First-principles data

When YInTeO6 (space group P-31c) (at 300 K) is calculated with DFT-r2SCAN, the frequency at 50% cumulative lattice thermal conductivity is 61 cm^-1 and the frequency at 90% cumulative lattice thermal conductivity is 157 cm^-1. When In2AsP (space group P-4m2) (at 300 K) is calculated with r2SCAN+rVV10, the frequency at 50% cumulative lattice thermal conductivity is 36 cm^-1 and the frequency at 90% cumulative lattice thermal conductivity is 65 cm^-1. We ran DFT-r2SCAN on PbAs₂O₆ (space group P-31m, No. 162) (temp. 600 K) and found that its frequency at 50% cumulative lattice thermal conductivity is 137 cm^-1 and its frequency at 90% cumulative lattice thermal conductivity is 390 cm^-1. We ran DFT-r2SCAN on In₂SnO₅ (space group Cmcm, No. 63) (temp. 300 K) and found that its frequency at 50% cumulative lattice thermal conductivity is 61 cm^-1 and its frequency at 90% cumulative lattice thermal conductivity is 186 cm^-1. We ran DFT-r2SCAN on Fe3Ge (space group Pm-3m) (at 300 K) and found that its frequency at 50% cumulative lattice thermal conductivity is 148 cm^-1 and its frequency at 90% cumulative lattice thermal conductivity is 224 cm^-1. We ran DFT-r2SCAN on LaAuO₃ (space group P2₁/m, No. 11) (temp. 300 K) and found that its frequency at 50% cumulative lattice thermal conductivity is 49 cm^-1 and its frequency at 90% cumulative lattice thermal conductivity is 144 cm^-1. When Sr₂(CN₂)Cl₂ (space group C2/m, No. 12) (temp. 600 K) is calculated with DFT-r2SCAN, the frequency at 50% cumulative lattice thermal conductivity is 57 cm^-1 and the frequency at 90% cumulative lattice thermal conductivity is 124 cm^-1. When silicon diselenide (space group I-42d, No. 122) (temp. 600 K) is calculated with r2SCAN+rVV10, the frequency at 50% cumulative lattice thermal conductivity is 50 cm^-1 and the frequency at 90% cumulative lattice thermal conductivity is 139 cm^-1. We ran DFT-r2SCAN on CsSc₅S₈ (space group C2/m, No. 12) (temp. 300 K) and found that its frequency at 50% cumulative lattice thermal conductivity is 79 cm^-1 and its frequency at 90% cumulative lattice thermal conductivity is 199 cm^-1. We ran DFT-r2SCAN on Ba₂MgGe₂O₇ (space group P-42₁m, No. 113) (temp. 300 K) and found that its frequency at 50% cumulative lattice thermal conductivity is 39 cm^-1 and its frequency at 90% cumulative lattice thermal conductivity is 239 cm^-1. When NaCe₃GeS₇ (space group P6₃, No. 173) (temp. 300 K) is calculated with DFT-r2SCAN, the frequency at 50% cumulative lattice thermal conductivity is 37 cm^-1 and the frequency at 90% cumulative lattice thermal conductivity is 89 cm^-1. We ran DFT-r2SCAN on BaMg₂(AsO₄)₂ (space group R-3, No. 148) (temp. 300 K) and found that its frequency at 50% cumulative lattice thermal conductivity is 74 cm^-1 and its frequency at 90% cumulative lattice thermal conductivity is 309 cm^-1.